When BiSb6As [R3m] is calculated with GGA-PBEsol (remark: doubtful), the mixing enthalpy with respect to R-3m BiSb3 and R-3m Sb3As is 9.795 meV atom⁻¹.